LaRh3In2 (space group P6/mmm, no. 191) / r2SCAN / real permittivity ε′ at 633 nm 0.09 / optical dielectric constant (imaginary part, 633 nm) 13
BaMoS4 (space group I4_1/a, no. 88) / r2SCAN / orientationally averaged effective hole mass (harmonic average) 1.281 m_0
rutile-type zirconia (space group P4_2/mnm, no. 136) / r2SCAN / VRH shear modulus G 98.91 GPa / VRH-averaged elastic modulus E 257.1 GPa / c11 260.8 GPa / c12 185.5 GPa / c13 150.1 GPa / c33 467.7 GPa [measured: ZrO2 (monoclinic, P21/c): shear modulus 96.3 GPa (polycrystal, 298 K); ZrO2 (phase not stated): Young's modulus 200 GPa (structural ceramic)]
TlNpSn2Cl8 (space group P-1) / r2SCAN+rVV10 / NN Sn–Cl separation 2.53 angstrom / NN Np–Cl separation 2.73 angstrom / NN Tl–Cl separation 3.12 angstrom
BiFeSc2O6 (space group R3, no. 146) / r2SCAN+U / E_above_hull 98 meV/atom / mass density 6.08 g/cc / ΔHf (incl. SOC) -2.595 eV per atom
FePdAu (space group I4mm, no. 107) / r2SCAN / absorptive part of the interband relative permittivity at 3 eV 12 / absorptive part of the interband relative permittivity at 5 eV 5.5
SrPd4Bi12 (space group Im-3, no. 204) / r2SCAN+rVV10 / volume-specific absorption cross-section σ_abs/V of a small sphere in H₂O (400–700 nm) 15 μm²/μm³ / volume-specific absorption cross-section σ_abs/V of a small sphere in H₂O (700–1350 nm) 3.8 μm²/μm³
Ta4Rh5Ir (space group P-1, no. 2) / r2SCAN / volume-specific absorption cross-section σ_abs/V of a small sphere in H₂O (400–700 nm) 9.3 μm²/μm³ / volume-specific absorption cross-section σ_abs/V of a small sphere in H₂O (700–1350 nm) 3.8 μm²/μm³
YSc2Ni2 (space group P4/mbm, no. 127) / r2SCAN / ρλ figure of merit along the worst transport axis 25.0 ×10⁻¹⁶ Ω m²
In2Ti3Se6 (space group P-1) / r2SCAN / In 5s electron count per atom (filled states) 1.7 / normalized first moment of the occupied In 5s projected density of states about EF -3.93 eV / In 5p electron count per atom (filled states) 1.1 / Ti 3d electron count per atom (filled states) 2.7 / normalized first moment of the occupied Ti 3d projected density of states about EF -2.60 eV / Se 4p electron count per atom (filled states) 4.6
YInO3/Ba0.5Pb0.5SnO3 on Ba0.5Pb0.5SnO3(001) / a dielectric-dependent hybrid + spin-orbit coupling (remark: this method failed a lab check: barrier for electrons) / conduction band step from YInO3 to Ba0.5Pb0.5SnO3 -1.683 eV
In2O(PO4) (space group C2/m, no. 12) / r2SCAN / K0 107 GPa
Hf2WSi2 (100) surface (space group P4/mbm, no. 127), 6.6 Å film / HSE06 / electronic DOS in a window of about ±0.2 eV centered on the Fermi energy 0.698 states/eV per atom
CuMgSi2O6 (space group C2/c) / HSE06 / theoretical direct gap Eg^dir 3.86 eV
AgInSeS (space group R3m) / PBEsol / electronic DOS in a window of about ±0.2 eV centered on the Fermi energy 0.326 states/eV per atom / ⟨vF⟩ 3.930 10⁵ m/s
Na3AsSO3·7H2O (space group P2_1, no. 4) / r2SCAN / H 1s electron count per atom (filled states) 0.4 / H 1s-band center vs. VBM (occupied states) -7.04 eV / As 4s electron count per atom (filled states) 0.7 / As 4s-band center vs. VBM (occupied states) -8.95 eV / As 4p electron count per atom (filled states) 1.6 / As 4p-band center vs. VBM (occupied states) -5.04 eV
Ni6GaAl5 (space group Cmmm, no. 65) / SevenNet-0 (machine-learned potential) / mean atomic volume 12.1 Å3/atom
Fr2KYbI6 (space group Fm-3m, no. 225) / HSE06 / max abs(m) in Yb atomic spheres 0.96 μ_B
NiCuTe (space group F-43m), at 15 GPa / TM / theoretical Eg 0.00 eV
ScZr2TaO (space group P4/mmm, no. 123) / r2SCAN / unscreened plasma frequency 4.42 eV / rms electron group velocity at EF 4.74 ×10⁵ m/s / figure of merit ρ0λ 12.2 ×10⁻¹⁶ Ω m²
YZrAs (space group P4/nmm) / PET-MAD-S 1.6 (machine-learned potential) / c44 56.66 GPa / Poisson's ratio (Voigt–Reuss–Hill average) 0.248 / longitudinal acoustic velocity (polycrystalline average) 4.688 km s⁻¹ / polycrystalline transverse sound velocity 2.714 km s⁻¹ / elastic Debye temperature θD 317.9 K
Ga12O17F (space group Cm, no. 8) / r2SCAN / net magnetic moment μ 0.00 Bohr magnetons per atom
CaAs2O6 (space group P-31m), (10-11) surface / r2SCAN+rVV10 / surface ionization energy 7.40 eV
spinel Yb2MnS4 / r2SCAN / unscreened plasma frequency 0.94 eV / rms electron group velocity at EF 0.98 ×10⁵ m/s